DFT results

Crystal	Symmetry	Method	Remark	Net moment [μB/formula unit]
α-MnSO4	-	PBEsol	other calculations of this phase find no net moment	5.00
FeAlCr2O6	R3	r2SCAN+U	-	1.0
TiAs2O7	No. 15	r2SCAN	-	0.00
Nb4Co2N	No. 227	r2SCAN	-	3.02
Ag2ZnF5	Cmcm	r2SCAN	-	0.00
PbCdBr4	No. 166	HSE06+D3	-	0.00
VMoO5	No. 129	r2SCAN+U	-	0.00
Lu3S4	I-43d	PBE	-	0.00